Simulation summary

We ran DFT (PBE) on tetragonal TiHfSe4 [#115] and found that its cell volume V is 136.6 Å³, its number of formula units Z is 1 and its volume per atom is 22.77 Å³. We ran r2SCAN0 on monoclinic ZnCd3Se3Te [#8] and found that its volume of the unit cell (16 atoms) is 454.5 Å³. When tetragonal AuMgBa [#129] is calculated with HSE06 hybrid DFT, the unit cell volume (Z = 2) is 192.8 Å³. We ran HSE06 hybrid DFT on cubic MoKCs2Cl6 [#225] and found that its unit cell volume is 1301 Å³ and its number of atoms in the cell is 40. We ran rev-vdW-DF2 on trigonal Si4C3Ge [#156] and found that its cell volume V is 107.1 Å³ and its number of formula units Z is 1. We ran DFT (PBE) on indium monoantimonide-I and found that its unit cell volume is 292.1 Å³ and its number of formula units Z is 4. We ran r2SCAN+rVV10 on triclinic Mo3Hg2I7Cl [#2] and found that its volume of the conventional unit cell (Z = 2) is 870.7 Å³ and its volume per atom is 33.49 Å³. We ran r2SCAN meta-GGA on tetragonal ordered GaAs0.6Sb0.4 [#119] and found that its unit-cell volume (20 atoms) is 502.0 Å³. We ran r2SCAN meta-GGA on CsCl-type RuTa and found that its unit cell volume is 31.51 Å³ and its number of formula units Z is 1. We ran AM05 on monoclinic Zn4Cu2Au4ZrHf [#12] and found that its cell volume is 379.8 Å³ and its number of atoms in the cell is 24. When triclinic Ga4InAlP4Sb2 [#1] is calculated with SOGGA, the unit cell volume is 279.2 Å³ and the number of formula units Z is 1. We ran r2SCAN+rVV10 on tetragonal Be3MgTe4 [#115] and found that its volume of the conventional unit cell is 397.6 Å³ and its number of formula units Z is 2.